Compound & Space group & Method & Result \\
\hline
RbSrCrO4 & P21/m & r2SCAN+U & VB effective density of states at 300 K 6.1e+20 cm^-3; energy separation to the next valence band of the same spin 0.05 eV; energy separation between the spin-up and spin-down valence-band maxima 2.40 eV \\
MnRh$_5$S$_8$ & F$\bar{4}$3m & DFT-r2SCAN & VB effective density of states at 300 K 1.1e+20 cm^-3; energy separation to the next valence band of the same spin 0.00 eV; energy separation between the spin-up and spin-down valence-band maxima 0.03 eV \\
FeLi$_4$O$_{12}$W$_3$ & P2 & r2SCAN+U & VB effective density of states at 300 K 6.3e+20 cm^-3; energy separation to the next valence band of the same spin 1.71 eV; energy separation between the spin-up and spin-down valence-band maxima 0.97 eV \\
Fr3MoF6 & Fm-3m & r2SCAN+U & VB effective density of states at 300 K 5.3e+21 cm^-3; energy separation to the next valence band of the same spin 0.00 eV \\
CdCr$_2$O$_{14}$P$_4$ & P$\bar{1}$ & r2SCAN+U & VB effective density of states at 300 K 1.2e+20 cm^-3; energy separation to the next valence band of the same spin 0.13 eV; energy separation between the spin-up and spin-down valence-band maxima 1.07 eV \\
Mn3OF5 & P-1 & r2SCAN+U & VB effective density of states at 300 K 1.7e+20 cm^-3; energy separation to the next valence band of the same spin 0.12 eV; energy separation between the spin-up and spin-down valence-band maxima 0.26 eV \\
F$_7$Na$_3$Nb & Cm & DFT-r2SCAN & VB effective density of states at 300 K 1.6e+21 cm^-3 \\
FePaMoO₆ & No. 163 & r2SCAN+U & VB effective density of states at 300 K 5.4e+19 cm^-3; energy separation to the next valence band of the same spin 0.00 eV; energy separation between the spin-up and spin-down valence-band maxima 1.33 eV \\